Calculated properties

crystal  symmetry  functional  result
Zr2IrSi  No. 11  r2SCAN meta-GGA  energy above hull (E_hull) 67 meV per atom; cohesive energy Ec 6.74 eV per atom; total density of states (TDOS) at EF 0.85 per eV per atom; unrenormalised electronic heat capacity coefficient 8.00 mJ/(mol K²); volumetric mass density 8.92 g/cm^3; formation energy with SOC -0.950 eV per atom
VFe2Zn  P4/mmm  r2SCAN meta-GGA  energy above hull (E_hull) 121 meV per atom; cohesive energy Ec 3.86 eV per atom; total density of states (TDOS) at EF 0.51 per eV per atom; unrenormalised electronic heat capacity coefficient 4.80 mJ/(mol K²); volumetric mass density 7.59 g/cm^3